DFT results

With MACE-MPA-0+D3(BJ) (machine-learned potential), we obtain for SrPtO<sub>3</sub> (space group No. 63) a unit cell volume of 250.6 Å³ and a number of atoms in the cell of 20.
Calculations on Sb<sub>2</sub>O<sub>2</sub>Se (space group No. 139) with SevenNet-0 (machine-learned potential) yield a cell volume V (Z = 2) of 172.9 Å³ and a volume per atom of 17.29 Å³.
With r2SCAN, we obtain for Sc5PtIn4 (space group P4/mmm) a conventional cell volume of 215.1 Å³ and a number of atoms in the cell of 10.
With r2SCAN, we obtain for KPdNp2S4 (space group Cmcm) a cell volume V (Z = 4) of 769.6 Å³.
Calculations on Hg4(BF4)F (space group Cm) with optB86b-vdW yield a unit-cell volume of 403.6 Å³, a number of formula units Z of 2 and a volume per atom of 20.18 Å³.
With r2SCANh, we obtain for scheelite-type barium tungsten oxide a cell volume V of 402.2 Å³, a number of atoms in the cell of 24 and a volume per atom of 16.76 Å³.
With PET-OMat-S+D3(BJ) (machine-learned potential), we obtain for calcium diiodide (space group No. 58) a unit cell volume (6 atoms) of 239.0 Å³.
With PBE, we obtain for marcasite ruthenium diphosphide a unit cell volume of 88.91 Å³ and a number of atoms in the cell of 6.
With MACE-MPA-0 (machine-learned potential), we obtain for WCrN<sub>2</sub> (space group No. 194) a unit cell volume (8 atoms) of 74.84 Å³.
Calculations on zinc blende ZnS (space group No. 216) with SCAN yield a volume of the unit cell (Z = 4) of 154.8 Å³.
Calculations on CaLu2Ag2S5 (space group R3m) with r2SCAN yield a cell volume V (hexagonal axes, Z = 3) of 677.4 Å³.
With LDA, we obtain for Hg<sub>4</sub>Zn<sub>4</sub>Se<sub>5</sub>S<sub>3</sub> (space group No. 1) a cell volume of 375.2 Å³ and a number of formula units Z of 1.